Calculated properties

monoclinic K2CaThSe4 (#10) by r²SCAN+rVV10 => formation energy per atom -2.0 eV per atom
tetragonal ordered Cd0.6Hg0.4S0.6Te0.4 (#119) by DFT (PBEsol) => formation energy per atom -0.4 eV per atom
tetragonal BaMnFeAs2 (#119) by r2SCAN meta-GGA => formation energy per atom -0.8 eV per atom
orthorhombic Hf2ZrIrCu2Al3 (#38) by r2SCAN meta-GGA => formation energy per atom -0.7 eV per atom